Computed values

[HSE06] Cs3NbSe3Te (R3m): cell volume V (hexagonal axes) = 1036 Å³, number of formula units Z = 3
[SevenNet-0 (machine-learned potential)] Al2La2Se (R-3m, no. 166): conventional cell volume (hexagonal axes) = 406.5 Å³, number of formula units Z = 3
[PET-MAD-S 1.6 (machine-learned potential)] CdIn2Se4 (Fmm2, no. 42): volume of the unit cell (28 atoms) = 814.6 Å³
[vdW-DF3-opt2] Ge7Sn (I-42m, no. 121): unit cell volume = 322.3 Å³, number of formula units Z = 2
[r²SCAN+SOC] Ag2Cu2Al5In3 (Fmm2): conventional cell volume = 912.5 Å³, number of formula units Z = 4, volume per atom = 19.01 Å³
[MACE-MPA-0 (machine-learned potential)] Ba2ZrPbO6 (P4/mmm): volume of the unit cell = 159.3 Å³, number of formula units Z = 1, volume per atom = 15.93 Å³
[PET-OMat-S (machine-learned potential)] BaPSe3 (P21/c, no. 14): cell volume (Z = 4) = 607.8 Å³, volume per atom = 30.39 Å³
[HSE06] NiRh3 (Fmmm, no. 69) (remark: doubtful): volume of the unit cell (Z = 4) = 211.8 Å³
[r2SCAN] BiO3Sb (R-3, no. 148): unit cell volume (hexagonal axes) = 478.9 Å³, number of atoms in the cell = 30, volume per atom = 15.96 Å³
[RPBE] P2Se5 (P21/c) (remark: it relaxed far from the starting structure): unit cell volume = 1462 Å³, number of atoms in the cell = 28
[rMS-RPBEl] Na2ScSbS4 (P2/m): cell volume V (Z = 1) = 178.6 Å³
[PET-OMAD-S (machine-learned potential)] In2AlBN4 (Amm2): conventional cell volume = 183.0 Å³, number of formula units Z = 2
[r²SCAN+U+rVV10] Br6K4Mn (R-3c, no. 167): unit cell volume (hexagonal axes, Z = 6) = 2094 Å³
[rev-vdW-DF2] AlSI (Pca21): unit cell volume = 367.2 Å³, number of atoms in the cell = 12
[BEEF-vdW] S8SnV2W (P2/m, no. 10) (remark: doubtful: it relaxed to a cell whose proportions differ from the given one's by over 8%): volume of the conventional unit cell = 253.7 Å³, number of atoms in the cell = 12
[r2SCAN] CuS2Sc4 (Cmcm, no. 63): unit cell volume (Z = 4) = 535.6 Å³
[LDA] CuNb (P63/mmc, no. 194): unit cell volume = 62.27 Å³, number of formula units Z = 2
[PBEsol] CoFe6 (R-3m, no. 166): unit cell volume (hexagonal axes) = 229.9 Å³, number of formula units Z = 3
[r2SCAN] Co3NiO6 (P2/m, no. 10): conventional cell volume = 90.20 Å³, number of atoms in the cell = 10, volume per atom = 9.020 Å³
[PET-MAD-S 1.6 (machine-learned potential)] Ag4Cl5Na (C2/m, no. 12): unit cell volume = 432.9 Å³, number of atoms in the cell = 20
[SevenNet-0 (machine-learned potential)] Tl2Al2SO3 (R-3m): cell volume V (hexagonal axes, Z = 3) = 480.2 Å³
[PET-OMAD-S+D3(BJ) (machine-learned potential)] C7H5P (Pc, no. 7) (remark: doubtful: it relaxed to a cell whose proportions differ from the given one's by over 8%): unit cell volume (26 atoms) = 292.0 Å³
[r2SCAN] NbO8Zr3 (Pmmm, no. 47): volume of the unit cell = 129.8 Å³, number of formula units Z = 1
[r²SCAN+D3(BJ)+SOC] Nb5W3Se8S8 (P1): cell volume = 488.0 Å³, number of atoms in the cell = 24
[PBEsol] Sc2NbVO8 (Amm2): conventional cell volume = 323.8 Å³, number of formula units Z = 2
[r2SCAN] Ge2O6Sn (C2, no. 5): cell volume = 264.8 Å³, number of formula units Z = 2
[r2SCAN] MgCdIn (Imm2): cell volume V (6 atoms) = 136.0 Å³
[r²SCAN+U] Mn3In3TiSbO12 (P1): unit cell volume (Z = 1) = 237.4 Å³
[r2SCAN] Ag2Al2GeS6 (C2/m, no. 12): unit-cell volume (22 atoms) = 446.2 Å³
[LDA] antifluorite Na2Te: unit cell volume = 360.1 Å³, number of atoms in the cell = 12
[rev-vdW-DF2] BrNO (P21/c, no. 14): volume of the unit cell = 245.3 Å³, number of atoms in the cell = 12
[r²SCAN+rVV10] I6Mg2Th (P3m1, no. 156): cell volume = 315.5 Å³, number of atoms in the cell = 9